{"formula": "ordered ZnTe0.25Se0.75", "sg": "P-43m", "xc": "r2SCAN+rVV10 and r2SCAN", "αe": 0.338, "electron polaron binding energy Ep [meV]": 10, "polaronic electron mass [m_0]": 0.14, "Fröhlich coupling constant α for holes": 0.722, "h⁺ polaron binding energy [meV]": 22, "h⁺ polaron eff. mass [m_0]": 0.72}
{"formula": "Y3PO3", "sg": "C2/m", "xc": "r²SCAN", "αe": 2.50, "electron polaron binding energy Ep [meV]": 135, "polaronic electron mass [m_0]": 2.6, "Fröhlich coupling constant α for holes": 1.88, "h⁺ polaron binding energy [meV]": 102, "h⁺ polaron eff. mass [m_0]": 0.90}
{"formula": "Sn7TiO16", "sg": "Immm", "xc": "r²SCAN", "αe": 1.21, "electron polaron binding energy Ep [meV]": 90, "polaronic electron mass [m_0]": 0.34, "Fröhlich coupling constant α for holes": 2.86, "h⁺ polaron binding energy [meV]": 217, "h⁺ polaron eff. mass [m_0]": 2.9}
{"formula": "HfOSe", "sg": "P213", "xc": "r²SCAN", "αe": 1.18, "electron polaron binding energy Ep [meV]": 56, "polaronic electron mass [m_0]": 1.0, "Fröhlich coupling constant α for holes": 1.17, "h⁺ polaron binding energy [meV]": 56, "h⁺ polaron eff. mass [m_0]": 1.3}
{"formula": "AgBaB3S6", "sg": "Cc", "xc": "r²SCAN", "αe": 3.19, "electron polaron binding energy Ep [meV]": 76, "polaronic electron mass [m_0]": 3.7, "Fröhlich coupling constant α for holes": 2.82, "h⁺ polaron binding energy [meV]": 67, "h⁺ polaron eff. mass [m_0]": 2.7}
{"formula": "Ca2ZnSbAs", "sg": "P21/m", "xc": "r2SCAN+rVV10 and r2SCAN", "αe": 0.857, "electron polaron binding energy Ep [meV]": 22, "polaronic electron mass [m_0]": 0.81, "Fröhlich coupling constant α for holes": 0.546, "h⁺ polaron binding energy [meV]": 14, "h⁺ polaron eff. mass [m_0]": 0.23}
{"formula": "Hg2Sb2O7", "sg": "Fd-3m", "xc": "r²SCAN", "αe": 0.878, "electron polaron binding energy Ep [meV]": 49, "polaronic electron mass [m_0]": 0.20}
{"formula": "rutile GeO2", "sg": "P42/mnm", "xc": "r²SCAN", "αe": 1.13, "electron polaron binding energy Ep [meV]": 99, "polaronic electron mass [m_0]": 0.33, "Fröhlich coupling constant α for holes": 2.52, "h⁺ polaron binding energy [meV]": 226, "h⁺ polaron eff. mass [m_0]": 2.3}
{"formula": "AlInCu2Se2S2", "sg": "P1", "xc": "r²SCAN", "αe": 0.264, "electron polaron binding energy Ep [meV]": 8.9, "polaronic electron mass [m_0]": 0.16, "Fröhlich coupling constant α for holes": 0.668, "h⁺ polaron binding energy [meV]": 23, "effective LO phonon energy ħω_LO [meV]": 33}
{"formula": "Ni2WC8N8", "sg": "I4/mcm", "xc": "r²SCAN", "αe": 0.282, "electron polaron binding energy Ep [meV]": 19, "polaronic electron mass [m_0]": 2.4, "Fröhlich coupling constant α for holes": 0.237, "h⁺ polaron binding energy [meV]": 16, "h⁺ polaron eff. mass [m_0]": 1.6}